Calculated properties

Crystal; Space group; Functional; Result
LiPaCSe; R3̄m, No. 166; r2SCAN meta-GGA; band centre from the valence band top (filled shells, Se 4p) -3.30 eV
LiZnIn₂Br₅; Cmc2₁, No. 36; r2SCAN+rVV10; band centre from the valence band top (filled shells, Br 4p) -3.18 eV
CsRbMoS₄; P2₁/m, No. 11; r2SCAN+rVV10; band centre from the valence band top (filled shells, S 3p) -1.65 eV
NaBiZnTe₃; P2₁/m, No. 11; r2SCAN+rVV10; "band centre from the valence band top (filled shells, Te 5s) -10.45 eV; electrons per atom (filled shells, Te 5p) 4.7; band centre from the valence band top (filled shells, Te 5p) -1.86 eV"
HgGeI₄; C2/m, No. 12; r2SCAN+rVV10; band centre from the valence band top (filled shells, I 5p) -1.96 eV
ordered PuI₀.₅Cl₁.₅; C2/m, No. 12; r2SCAN+U; band centre from the valence band top (filled shells, Cl 3p) -5.86 eV
Tl₆MgI₂Br₆; Fm3̄m, No. 225; r2SCAN+rVV10; band centre from the valence band top (filled shells, Br 4p) -1.95 eV
KZn₂NpCl₈; R3̄, No. 148; r2SCAN+U; "band centre from the valence band top (filled shells, Np 5f) -0.26 eV; electrons per atom (filled shells, Cl 3p) 5.6; band centre from the valence band top (filled shells, Cl 3p) -2.76 eV"
Cs₂SiTe₄; C2/m, No. 12; r2SCAN+rVV10; band centre from the valence band top (filled shells, Te 5p) -1.72 eV
NaTl2CdCl5; Cmc21; r2SCAN+rVV10; band centre from the valence band top (filled shells, Cl 3p) -2.08 eV
Cs₂MoBr₂Cl₄; I4/mmm, No. 139; r2SCAN+U+rVV10; band centre from the valence band top (filled shells, Cl 3p) -2.17 eV
CsK₂PuBr₆; P2₁/c, No. 14; r2SCAN+U; "band centre from the valence band top (filled shells, Pu 5f) -0.57 eV; electrons per atom (filled shells, Br 4p) 5.5; band centre from the valence band top (filled shells, Br 4p) -1.91 eV"
Tl₂Ni₃PdSe₆; P3̄m1, No. 164; r2SCAN meta-GGA; "band centre from the valence band top (filled shells, Pd 4d) -3.78 eV; electrons per atom (filled shells, Se 4p) 4.4; band centre from the valence band top (filled shells, Se 4p) -3.38 eV"
CsYVBr₆; P312, No. 149; r2SCAN+U+rVV10; band centre from the valence band top (filled shells, Br 4p) -2.75 eV
CoInTiSe₃; P2₁/m, No. 11; r2SCAN meta-GGA; "band centre from the valence band top (filled shells, Ti 3d) -2.50 eV; electrons per atom (filled shells, Se 4p) 4.6; band centre from the valence band top (filled shells, Se 4p) -3.38 eV"